LaFeGeN in No. 129 by DFT (r2SCAN) → E_f -0.8 eV per atom
1T-HfTe2 in P-3m1 by rev-vdW-DF2 → E_f -0.8 eV per atom
In2B in No. 71 by DFT (r2SCAN) → E_f 0.1 eV per atom
BaAg2SnS4 in No. 23 by DFT (r2SCAN) → E_f -0.9 eV per atom
Sb3PoO9 in No. 63 by DFT (r2SCAN) → E_f -1.3 eV per atom
BaNd2ZnO5 in No. 140 by BLYP → E_f -2.8 eV per atom
MnFeB in Pmma by DFT (r2SCAN) → E_f -0.2 eV per atom
NaMnC in No. 129 by DFT (r2SCAN) → E_f 0.2 eV per atom
calcite LuBO3 in R-3c by DFT (r2SCAN) → E_f -3.3 eV per atom
TaNbRuRh in No. 119 by DFT (r2SCAN) → E_f -0.3 eV per atom
Ba2CoGe in No. 160 by optB88-vdW (remark: doubtful: it includes the strain energy of another functional's geometry) → E_f -0.3 eV per atom
Pb2CGe in P3m1 by r²SCAN+SOC → E_f 1.0 eV per atom